We ran r²SCAN with HSE06 band edges on interstitial Tm in RbTmO2 in R-3m (in the growth that favours it most) (remark: further charges may be stable) and found that its formation energy with the Fermi level at midgap is 5.47 eV.
We ran r²SCAN+U on PuPbLiO5 in C2/c, No. 15 and found that its E_f is -2.1 eV per atom.